Task: estimate the r2SCAN meta-GGA result for ordered CaGa0.5Al3.5 (space group No. 99).
Answer: mean net atomic charge of Ca from Bader analysis 1.38 e and mean net atomic charge of Ga from Bader analysis -2.21 e

Task: estimate the r²SCAN+rVV10 result for ScCuBaTeSe2 (space group No. 63) (remark: elastically unstable).
Answer: elastic modulus c11 112 GPa, elastic modulus c12 35.6 GPa, elastic modulus c13 17.5 GPa, elastic modulus c22 68.7 GPa, elastic modulus c23 22.5 GPa and elastic modulus c33 97.1 GPa

Q: What does HSEsol give for SnBaS2 (space group No. 14)?
A: The theoretical E_g is 2.19 eV.
In the lab, it shows a band gap of 2.4 eV (monoclinic).

Q: What does r²SCAN+rVV10 give for K2TcBr4Cl2 (space group C2/m)?
A: The antiferromagnetic transition temperature is 7.5 K, the mean-field ordering temperature is 25 K, the asymptotic Curie temperature is -65 K, the spin-wave bandwidth is 7.7 meV and the max. magnon speed is 6.1 km/s.

Task: estimate the r²SCAN+U result for ZnV3O(PO4)3 (space group P21/m).
Answer: EFG V_zz (Zn) -4.83 ×10²¹ V/m², asymmetry parameter η of the Zn EFG tensor 0.19, magnitude of C_Q(Zn) 14.2 MHz and highest Zn NQR frequency 4.24 MHz

Q: What does TPSS give for GaCuPt2 (space group No. 123)?
A: The volume per atom is 14.0 Å3/atom.

Task: estimate the r2SCAN meta-GGA result for Al2AuY3 (space group No. 123).
Answer: shear elastic modulus 30.5 GPa, modulus of elasticity 80.1 GPa, Poisson ratio 0.31, ρ_calc 6.10 g/cm3, bulk modulus of elasticity 71.9 GPa and elastic anisotropy index Aᵁ 3.7

Q: What does r2SCAN meta-GGA give for Ca4Al6PoO12 (space group I-43m)?
A: The heat of formation is -3.19 eV/atom.